{"formula": "SnCr3Ge2", "sg": "P6/mmm, No. 191", "xc": "DFT (PBEsol)", "elastic constant C33 [GPa]": 290.5, "elastic constant C44 [GPa]": 81.33, "Poisson's ratio (Hill average)": 0.259, "longitudinal speed of sound in a polycrystal [km/s]": 6.184, "transverse speed of sound in a polycrystal [km/s]": 3.526, "elastic Debye temperature [K]": 467.3}
{"formula": "Sr2SI2", "sg": "R-3m, No. 166", "xc": "mBJ", "calculated smallest direct gap [eV]": 4.420}
{"formula": "CaBa2Sb2", "sg": "P21/c, No. 14", "xc": "r2SCAN+rVV10", "formation energy [eV per atom]": -1.28}
{"formula": "NiAs-type SnPt", "sg": "P63/mmc, No. 194", "case": "under biaxial strain of -0.75% in the (0001) plane", "observed": "unstrained SnPt (B8_1, P63/mmc): band gap 0 eV (a metal, no gap)", "xc": "DFT-LDA", "calculated band gap [eV]": 0.00}